Compound & Symmetry & Functional & Remark & Magnetic moment per formula unit [μB] \\
\hline
LaTaO4 & C2/c & r2SCAN & - & 0.00 \\
RuMg2Si2 & Immm, #71 & r2SCAN & - & 0.00 \\
aluminum telluride (Al2Te3) & Cc, #9 & r2SCAN & - & 0.00 \\
ScSbMn2O6 & R3 & r2SCAN & not the ground state & 10.0 \\
potassium hexafluoroprotactinate(V) (KPaF6) & Cmme, #67 & r2SCAN & - & 0.00 \\
Rb2KGaO5 & P-1, #2 & r2SCAN & - & 0.00 \\
NiCo2 & P-3m1, #164 & r²SCAN+rVV10 & - & 4.3 \\
silver antimonate (AgSbO3) & P-1, #2 & r2SCAN & - & 0.00 \\
Hg3S2F2 & I2_13, #199 & r²SCAN+rVV10 & - & 0.00 \\
AlTaSc2C2 & P6_3/mmc, #194 & r2SCAN & - & 0.00 \\
Ba8Zn7TcC8O24F16 & P-6, #174 & PBE0 & the magnetic order is undecided & 3.00 \\
PdCd2F6 & Cmce, #64 & r²SCAN+rVV10 & - & 0.00 \\
GaCuU & P6_3/mmc, #194 & HSE06 & other calculations of this phase find no net moment & 3.04 \\
Y6Mn3Ni7Ga2 & C2/m & r2SCAN & - & 0.00 \\
AcSBr & Pnma, #62 & r²SCAN+rVV10 & - & 0.00 \\
Sn4Tl3CsS6 & R3, #146 & r²SCAN+rVV10 & - & 0.00 \\